Computed values

orthorhombic ordered Cd0.75Zn0.25Te0.5Se0.5 (No. 35) by Stillinger-Weber (force field) → conventional cell volume 469.3 Å³, number of atoms in the cell 16, volume per atom 29.33 Å³
rhombohedral ordered In0.8Al0.2N (No. 160) by optPBE-vdW → conventional cell volume (hexagonal axes, 30 atoms) 452.4 Å³, volume per atom 15.08 Å³
W2O5 (Cmmm) by rev-vdW-DF2 → conventional cell volume 182.7 Å³, number of formula units Z 2
rhombohedral GaLi8Ge (No. 166) by r2SCAN meta-GGA → conventional cell volume (hexagonal axes, Z = 3) 479.1 Å³
orthorhombic AlIn2Rh3 (No. 65) by r²SCAN+rVV10 → conventional cell volume (12 atoms) 183.5 Å³
tetragonal Co8Ta4Hf7 (No. 139) by r2SCAN meta-GGA → conventional cell volume (38 atoms) 612.9 Å³
orthorhombic InCu4La (No. 65) by PET-OMat-S (machine-learned potential) → conventional cell volume (12 atoms) 213.2 Å³
BiMoSbSe5 (P1) by r²SCAN+rVV10 → conventional cell volume (32 atoms) 858.2 Å³
hexagonal Mn5Ge3 (No. 193) by r2SCAN meta-GGA → conventional cell volume 224.0 Å³, number of atoms in the cell 16
AuIn3As2Te2 (P-4m2) by DFT (PBEsol) → conventional cell volume (8 atoms) 243.2 Å³
rhombohedral MnAgF3 (No. 148) by r²SCAN+U → conventional cell volume (hexagonal axes, 30 atoms) 440.7 Å³
monoclinic BiSbSSe2 (No. 6) by DFT-LDA → conventional cell volume (Z = 2) 254.6 Å³
TlAsTe2 (R-3m) by r2SCAN meta-GGA → conventional cell volume (hexagonal axes, 12 atoms) 371.4 Å³, volume per atom 30.95 Å³
NaCl-type lanthanum monosulfide by r2SCAN meta-GGA → conventional cell volume (Z = 4) 204.3 Å³
orthorhombic AuAg2Li (No. 69) by MACE-MPA-0 (machine-learned potential) → conventional cell volume (Z = 4) 275.1 Å³
La5Zn3P3O5Br2 (P4/nmm) by r2SCAN meta-GGA → conventional cell volume (Z = 2) 707.0 Å³, volume per atom 19.64 Å³